At the r2SCAN+rVV10 level, LiO6RuTb2 in P21/c (remark: 4f moments left out) shows a net magnetic moment of 0.00 μB per atom.